Q: What does r2SCAN give for Ba3Cu2Al2F16 (P21)?
A: The computed electronic band gap Eg in the nonpolar reference state is 0.88 eV.

Q: What does r2SCAN give for Sr3Lu4O9 (R3)?
A: The computed electronic band gap Eg in the nonpolar reference state is 3.61 eV.